First-principles data

According to r2SCAN+U, K3Co(NO2)6 [Fm-3] has an elastic modulus c11 of 60.4 GPa, an elastic modulus c12 of 10.1 GPa and an elastic modulus c44 of 10.9 GPa.

At the r²SCAN level, Rh2IrTe6 [C2/m] shows an elastic modulus c11 of 192 GPa, an elastic modulus c12 of 60.0 GPa, an elastic modulus c13 of 62.7 GPa, an elastic modulus c22 of 177 GPa, an elastic modulus c23 of 57.3 GPa and an elastic modulus c33 of 111 GPa.